First-principles data

Within r²SCAN+D3(BJ), HfTi2S5Se [P3m1, #156] is found to have a density of electronic states g(E) within roughly 0.2 eV on either side of the Fermi level of 0.099 states/eV per atom.
BaRh3Zn2 [P6/mmm] was studied in r²SCAN, where its volume-specific absorption cross-section σ_abs/V of a small sphere in H₂O (400–700 nm) equals 23 μm²/μm³ and its volume-specific absorption cross-section σ_abs/V of a small sphere in H₂O (700–1350 nm) equals 4.4 μm²/μm³.
Within r²SCAN+rVV10, AgCd2InS4 [I-42m, #121] is found to have a vibrational Helmholtz free energy at 50 K of 31 meV atom⁻¹, a vibrational Helmholtz free energy at 100 K of 25 meV atom⁻¹, a vibrational Helmholtz free energy at 200 K of 2 meV atom⁻¹, a vibrational Helmholtz free energy at 298 K of -31 meV atom⁻¹, a vibrational Helmholtz free energy at 600 K of -176 meV atom⁻¹ and a vibrational Helmholtz free energy at 1000 K of -428 meV atom⁻¹.
YTa3N6 [P21/m, #11] was studied in HSE06+SOC, where its undoped electrical conductivity over relaxation time along the best-conducting direction at 600 K equals 2.5e-05 ×10¹⁸ per Ω m s, its undoped electrical conductivity over relaxation time along the best-conducting direction at 900 K equals 0.0032 ×10¹⁸ per Ω m s, its σ/τ (no doping, second principal direction, T = 600 K) equals 2e-05 ×10¹⁸ per Ω m s, its σ/τ (no doping, second principal direction, T = 900 K) equals 0.0023 ×10¹⁸ per Ω m s, its undoped electrical conductivity over relaxation time along the third principal axis at 600 K equals 7.9e-06 ×10¹⁸ per Ω m s and its undoped electrical conductivity over relaxation time along the third principal axis at 900 K equals 0.00098 ×10¹⁸ per Ω m s.
CuPdF4 [P21/c, #14] was studied in r²SCAN+rVV10, where its E_above_hull equals 67 meV atom⁻¹, its E_coh per atom equals 3.60 eV/atom and its density ρ equals 5.38 g/cc.
a (0 0 1)-oriented Hf2Zr2C3 surface [C2/m, #12] (top layer Zr, then C) was studied in r²SCAN, where its directionally averaged tensile surface stress equals 1.7 N/m.
CrPSe3 [P21/m] was studied in r²SCAN+rVV10, where its in-plane hole mass equals 1.1 m₀, its hole DOS effective mass equals 2.1 m₀, its effective DOS Nv (T = 300 K) equals 7.6e+19 cm⁻³, its separation of the two highest valence bands in the VBM spin channel equals 0.24 eV and its E_VBM − E_VBM(opposite spin) equals 0.25 eV.
Within PBEsol, the (0001) surface of Mg4PdAu2 [R-3m] (7.3 Å film) is found to have an electron work function of 3.47 eV.